First-principles data

According to DFT (r2SCAN), CdHgZn3Te5 in Imm2 has a calculated energy gap of 1.0 eV.
According to DFT (r2SCAN), RhCa3Ba in P1, no. 1 has a calculated energy gap of 0.0 eV.
According to DFT (r2SCAN), Ni3AlSi2 in P-3m1 has a calculated energy gap of 0.0 eV.
At the hybrid DFT (HSE06) level, Ga2AuCu3Ca4 in Cm, no. 8 ((001) in-plane biaxial strain of -1%) shows a calculated energy gap of 0.0 eV.
According to vdW-DF-cx, FeNi in Pm-3m has a calculated energy gap of 0.0 eV.
At the HSE06+D3 level, PtS2 in R-3m (at 2 GPa) shows a calculated energy gap of 1.8 eV. When PtS2 (P-3m1) at ambient pressure is measured, the band gap is 0.95 eV.
At the HSEsol level, In3Al2P2Sb3 in R3m (+3% uniaxial strain along [1-100]) shows a calculated energy gap of 0.0 eV.
According to hybrid DFT (HSE06), Fe3GeTe2 in P63/mmc, no. 194 has a calculated energy gap of 0.0 eV.